Computed values

At the r2SCAN level, Sc5CN4 (space group I4/m) shows an average Bader volume per Sc atom of 8.8 Å^3, an average Bader volume per C atom of 15.7 Å^3 and an average Bader volume per N atom of 14.2 Å^3.
According to r2SCAN, Ba4AgSn3O12 (space group Im-3m) has an average Bader volume per Ag atom of 11.5 Å^3, an average Bader volume per Ba atom of 21.8 Å^3, an average Bader volume per Sn atom of 9.5 Å^3 and an average Bader volume per O atom of 13.0 Å^3.
At the r2SCAN level, La3NiPd (space group C2/m) shows an average Bader volume per La atom of 28.1 Å^3, an average Bader volume per Ni atom of 21.4 Å^3 and an average Bader volume per Pd atom of 31.0 Å^3.
At the r2SCAN level, ScZnGa (space group P-6m2) shows an average Bader volume per Sc atom of 11.9 Å^3, an average Bader volume per Zn atom of 18.7 Å^3 and an average Bader volume per Ga atom of 21.1 Å^3.
At the r2SCAN level, Ba2Sr3Pd2 (space group C2/m) shows an average Bader volume per Ba atom of 41.0 Å^3, an average Bader volume per Sr atom of 34.5 Å^3 and an average Bader volume per Pd atom of 49.1 Å^3.
At the r2SCAN level, Hf2PdZn3 (space group Fmmm) shows an average Bader volume per Hf atom of 15.0 Å^3, an average Bader volume per Pd atom of 21.0 Å^3 and an average Bader volume per Zn atom of 16.1 Å^3.
At the r2SCAN+rVV10 level, RbKIn2Cl4 (space group P2/m) shows an average Bader volume per Rb atom of 27.5 Å^3, an average Bader volume per K atom of 21.7 Å^3, an average Bader volume per In atom of 31.9 Å^3 and an average Bader volume per Cl atom of 36.4 Å^3.
At the r2SCAN+rVV10 level, Ba5P4 (space group Pnma) shows an average Bader volume per Ba atom of 28.6 Å^3 and an average Bader volume per P atom of 36.8 Å^3.